DFT results

orthorhombic yttrium zirconium boride (YZrB<sub>4</sub>) (Pmmm) / PET-OMAD-S (machine-learned potential) / transverse wave speed c<sub>T</sub> in a polycrystalline solid 5.618 km/s / θ<sub>D</sub> from the mean sound velocity 828.4 K
L12 Pt<sub>3</sub>Pd / PBEsol / transverse wave speed c<sub>T</sub> in a polycrystalline solid 1.930 km/s / θ<sub>D</sub> from the mean sound velocity 263.7 K